K2CoS2 [Ibam] by r2SCAN+rVV10 → unit cell volume (20 atoms) 501.6 Å³
Ca2Zn3Ge [Pmc21, #26] by GGA-PBEsol → volume of the unit cell (Z = 2) 238.8 Å³